Computed values

| Crystal | Symmetry | Theory | Remark | Spin moment of Rh [μB] |
|---|---|---|---|---|
| HoRh | Pm-3m | optB86b-vdW | 4f moments left out | 0.00 |